ZnFe2O4 in R3m, transition: Curie by r2SCAN+U fit to orders => Curie-Weiss temperature from energy mapping -540 K, spin-wave bandwidth (total-energy mapping method) 96 meV, magnon stiffness by total-energy mapping analysis 115 meV Å²; vs experimental value: ZnFe2O4 (spinel, Fd-3m): Curie-Weiss temperature 120 K
NiFeO(PO4) in C2/c, transition: Néel by r2SCAN+U fit to orders => Curie-Weiss temperature from energy mapping -313 K, spin-wave bandwidth (total-energy mapping method) 52 meV, magnon velocity v_m by energy-mapping analysis 17.5 km s⁻¹
NaMnP in P4/nmm, transition: Néel by r2SCAN+rVV10 fit to orders => Curie-Weiss temperature from energy mapping -2471 K, spin-wave bandwidth (total-energy mapping method) 245 meV, magnon velocity v_m by energy-mapping analysis 32.3 km s⁻¹
Gd2MgTe4 in Fd-3m, transition: Néel by r2SCAN fit to orders => Curie-Weiss temperature from energy mapping -10 K
MnO in Pbca, transition: Néel by r2SCAN+U fit to orders => Curie-Weiss temperature from energy mapping -795 K, spin-wave bandwidth (total-energy mapping method) 42 meV, magnon velocity v_m by energy-mapping analysis 14.8 km s⁻¹; vs experimental value: MnO (fcc, Fm-3m): Curie-Weiss temperature -610 K
vanadium(II) iodide in Pnma, transition: Curie by r2SCAN+rVV10 fit to orders => Curie-Weiss temperature from energy mapping 79 K, spin-wave bandwidth (total-energy mapping method) 21 meV, magnon stiffness by total-energy mapping analysis 44 meV Å²; vs experimental value: VI2 (CdI2 type, P-3m1): Curie-Weiss temperature -143 K (magnetic susceptibility)
manganese trichloride in P31, transition: Curie by r2SCAN+rVV10 fit to orders => Curie-Weiss temperature from energy mapping 316 K
Na2Mn3S4 in I-42m, transition: Curie by r2SCAN fit to orders => Curie-Weiss temperature from energy mapping -1774 K, spin-wave bandwidth (total-energy mapping method) 250 meV
LiVPO4 in Cmcm, transition: Néel by r2SCAN+U fit to orders => Curie-Weiss temperature from energy mapping -381 K, spin-wave bandwidth (total-energy mapping method) 62 meV, magnon velocity v_m by energy-mapping analysis 28.5 km s⁻¹
Fe2O(PO4) in C2/c, transition: Néel by r2SCAN+U fit to orders => Curie-Weiss temperature from energy mapping 138 K
cobalt orthogermanate in Fd-3m, transition: Néel by r2SCAN+U fit to orders => Curie-Weiss temperature from energy mapping 48 K; vs experimental value: Curie-Weiss temperature 90 K (spinel)
rutile-type PdF2 in P42/mnm, transition: Néel by r2SCAN fit to orders => Curie-Weiss temperature from energy mapping -589 K, spin-wave bandwidth (total-energy mapping method) 125 meV, magnon velocity v_m by energy-mapping analysis 45.6 km s⁻¹